First-principles data

crystal; symmetry; functional; splitting of the top two valence bands [eV]
RbLi2PbF5; No. 123; r²SCAN; 1.28